compound, space group, theory, result
Sr₂Pd₃AuSn₄, #115, r²SCAN, zz component of the Sr electric-field-gradient tensor in its principal axis system 1.21 ×10²¹ V/m²; EFG asymmetry parameter η at the Sr site 0.29; unsigned quadrupole coupling constant (QCC) of Sr 8.89 MHz; highest-frequency Sr NQR line 1.47 MHz
LiAu6Zn2, P42/mnm, r²SCAN, bulk modulus B 121 GPa
Rb₂W₃O₉(TeO₃), #159, r²SCAN, n(Te 5p) per atom summed over filled states 1.9; DOS-weighted average of E − E_VBM over occupied Te 5p states -3.60 eV; n(O 2p) per atom summed over filled states 4.9; DOS-weighted average of E − E_VBM over occupied O 2p states -2.43 eV
rhombohedral IrF₃ (0001) on top of cubic Si (111), -, r2SCAN+rVV10, minimum atom–atom distance between film and substrate 1.66 Å
orthorhombic CaSO₄ (001) on top of cubic SiGe (110), -, r2SCAN+rVV10, work of separation W_sep 0.181 J/m2; minimum atom–atom distance between film and substrate 1.96 Å; interface dipole -0.720 eV
HfTiO, P3m1, r²SCAN, softest optical mode frequency at q = 0 (negative if unstable) 137.4 cm⁻¹
YRhGe₂, #71, r²SCAN, ħΩ_p 3.2 eV; root-mean-square Fermi velocity 0.56 ×10⁶ m/s; total DOS at the Fermi level (both spins) 0.24 per eV per atom; electron-phonon coupling strength 0.32; electron-phonon coupling parameter for transport 0.33; λtr-weighted median phonon energy 13 meV
MgZr₃NiIr₂Al₂, #38, r²SCAN, imaginary part of the interband dielectric function at 0.5 eV 94; imaginary part of the interband dielectric function at 0.75 eV 35; imaginary part of the interband dielectric function at 1 eV 31; imaginary part of the interband dielectric function at 1.25 eV 32; imaginary part of the interband dielectric function at 1.5 eV 30; imaginary part of the interband dielectric function at 2 eV 26